MACE-MPA-0 (machine-learned potential) predicts that Sr$_{2}$CaHf$_{3}$O$_{9}$ (space group Pm) has a unit cell volume of 815.3 Å³ and a number of formula units Z of 4.